DFT-r2SCAN gives SnHfCaSrO6 (No. 216) an energy above hull of 96 meV/atom, a cohesive energy of 6.04 eV/atom, a density of 6.42 g/cm³ and a formation energy with spin-orbit coupling of -2.981 eV/atom. DFT-HSE06 predicts that WScRa2O6 (No. 166) has a computed least direct gap of 1.19 eV. r2SCAN+rVV10 predicts that AcPr2K3S6 (No. 12) has an electron density of states mass of 1.3 m_e, an effective density of conduction states at 300 K of 3.6e+19 per cm³, a distance to the next conduction band of 0.40 eV, a hole mass of 1.4 m_e, a hole density of states mass of 2.2 m_e and an effective density of valence states at 300 K of 8e+19 per cm³. DFT-r2SCAN predicts that the inner-shell 3d electrons of Sn atoms in α-stannous oxide (reference: white tin, in space group 141) has a binding energy from the Fermi level of 486.04 eV, a binding energy shift of 1.14 eV, an initial state part of the shift of 0.23 eV and a screening part of the shift of 0.91 eV. HSE06 + spin-orbit coupling predicts that electrons in BaYAgS3 (Cmcm) has a Seebeck coefficient at 900 K (doping 1e+18 per cm³) of -598 μV/K, a Seebeck coefficient at 900 K (doping 1e+19 per cm³) of -401 μV/K, a Seebeck coefficient at 900 K (doping 1e+20 per cm³) of -212 μV/K and a Seebeck coefficient at 900 K (doping 1e+21 per cm³) of -70 μV/K. DFT-r2SCAN gives V2TiC (No. 63) a states at the Fermi level of 0.69 per eV per atom. DFT-r2SCAN gives VFePt6 (P4/mmm) a states at Fermi level with spin-orbit coupling of 0.72 per eV per atom and a cohesive energy with spin-orbit coupling of 5.42 eV/atom. DFT-PBEsol predicts that GaPbTlF6 (No. 143) has a lowest optical phonon at the zone centre (negative if imaginary) of 54.09 cm⁻¹, a mean electronic relative permittivity of 2.952, a long-wavelength refractive index (mean over directions) of 1.718 and a birefringence (extraordinary less ordinary index) of -0.075. r2SCAN+rVV10 predicts that C22H16F6N4O8S2U (No. 2) has an energy of formation of -0.6 eV per atom. DFT-r2SCAN predicts that In2ZrMg (No. 139) has a mean Bader basin volume (Mg) of 8.2 Å³, a mean Bader basin volume (Zr) of 20.4 Å³ and a mean Bader basin volume (In) of 29.7 Å³. DFT-r2SCAN predicts that InAg2NaCl6 (No. 146) (remark: doubtful) has a hole mass (harmonic mean over directions) of 2.643 m_e. DFT-r2SCAN predicts that Hf4MnRu5 (P4/mmm) (remark: metallic, and in good metals electrons carry most of the heat) has a bulk over shear modulus of 1.96, a longitudinal sound speed of 5.10 km/s, a transverse sound speed of 2.81 km/s, a mean sound speed of 3.13 km/s, a Debye temperature of 368 K and a minimum lattice thermal conductivity of 0.93 W/(m K). r2SCAN + spin-orbit coupling gives p-type carriers in Ga2Ag2SeS3 (No. 5) a Seebeck coefficient at 600 K (doping 1e+18 per cm³) of 694 μV/K, a Seebeck coefficient at 600 K (doping 1e+19 per cm³) of 496 μV/K, a Seebeck coefficient at 600 K (doping 1e+20 per cm³) of 307 μV/K and a Seebeck coefficient at 600 K (doping 1e+21 per cm³) of 147 μV/K. DFT-HSE06 gives Ca6PbN2Se (Fm-3m) a computed least direct gap of 0.93 eV, a density of 4.08 g/cm³ and an energy above competing phases of -31 meV/atom. DFT-r2SCAN gives RhAsTe (No. 198) an elastic constant (C11) of 275 GPa, an elastic constant (C12) of 55.5 GPa and an elastic constant (C44) of 70.6 GPa. DFT-HSE06 predicts that MnSnF6 (P-1) (remark: not the ground state) has a lowest optical phonon at the zone centre (negative if imaginary) of 53.88 cm⁻¹. r2SCAN+rVV10 gives Ga2BaSe2S2 (No. 66) (remark: without LO-TO splitting) a top optical phonon of 371 cm⁻¹. DFT-PBEsol gives sodium metaborate (No. 167) a computed band gap of 4.1 eV. HSE06 + spin-orbit coupling gives p-type carriers in cubic double perovskite strontium zinc tungstate a Seebeck coefficient at 600 K (doping 1e+18 per cm³) of 784 μV/K, a Seebeck coefficient at 600 K (doping 1e+19 per cm³) of 586 μV/K, a Seebeck coefficient at 600 K (doping 1e+20 per cm³) of 390 μV/K and a Seebeck coefficient at 600 K (doping 1e+21 per cm³) of 205 μV/K. r2SCAN shifted to the HSE06 gap gives La3FeGaS7 (P63) a refractive index at 589 nm (across c) of 2.46 and a refractive index at 589 nm (along c) of 2.47. DFT-r2SCAN gives a neutral Ti vacancy (VTi) (next to 6 N) in TaTi3C2N2 (No. 166) (32-atom cell, from the pure elements) a defect formation energy of 3.9 eV. r2SCAN+U predicts that the (10-11) surface of CeSc3(BO3)4 (R32) (ending in 2 O over Sc and, on the other side, ending in O over O and B) has a mean surface energy of 0.91 J/m², a filled surface states above valence top of 0.18 eV and a mean tensile surface stress averaged over directions of 1.3 N/m. DFT-PBEsol gives ScKSSe (No. 160) a bulk modulus of 49 GPa. PBEsol+DMFT gives TiSiC2 (P63mc) a largest lasting moment of a d shell in the paramagnet of 0.000 μB and a largest instantaneous moment of a d shell of 1.458 μB. DFT-r2SCAN predicts that Ag5CuCa6 (No. 65) (remark: metallic, and in good metals electrons carry most of the heat) has a bulk over shear modulus of 2.51, a longitudinal sound speed of 3.60 km/s, a transverse sound speed of 1.84 km/s, a mean sound speed of 2.06 km/s, a Debye temperature of 211 K and a minimum lattice thermal conductivity of 0.48 W/(m K). DFT-r2SCAN gives InYCO (No. 166) a hole mass (harmonic mean over directions) of 0.271 m_e. r2SCAN+rVV10 gives amorphous silicon strontium calcium oxynitride (Si0.5Sr0.4Ca0.1O0.83N0.447) (remark: a learned potential made the glass) a density of 3.676 g/cm³, a Young's modulus of 84.282 GPa, a mean coordination of the cations of 5.328, a mean bond length of 2.251 Å and a formation energy of -2.518 eV/atom. DFT-r2SCAN predicts that PdIr2Mg3Y3 (No. 189) has a unscreened plasma energy of free electrons of 3.16 eV, a least unscreened plasma energy over polarisations of 2.83 eV, a plasmonic quality −ε1/ε2 at 633 nm of 0.31, a sunlight absorbed by an opaque piece of 38 %, a daylight through a 10 nm film of 26 % and a mean interband ε2 from 800 to 2500 nm of 44. DFT-r2SCAN predicts that Ti5Bi4 (I4/m) has a resistivity times mean free path along worst axis of 69.7 ×10⁻¹⁶ Ω m² and a spin polarisation of current of -36 %. HSE06 + spin-orbit coupling gives SnTeSe4 (No. 12) a undoped conductivity over relaxation time (300 K) of 0.00023 ×10¹⁸ per Ω m s, a undoped conductivity over relaxation time (600 K) of 0.070 ×10¹⁸ per Ω m s and a undoped conductivity over relaxation time (900 K) of 0.65 ×10¹⁸ per Ω m s. PBEsol+DMFT predicts that RuZr15 (No. 221) has a largest lasting moment of a d shell in the paramagnet of 0.037 μB, a largest instantaneous moment of a d shell of 1.491 μB and a mass enhancement of the quasiparticles of 1.003. r2SCAN+rVV10 gives a Ba4P2O(101) slab (No. 139) (Ba-terminated, with P beneath, from the bulk band edges) a surface electron affinity of 1.3 eV.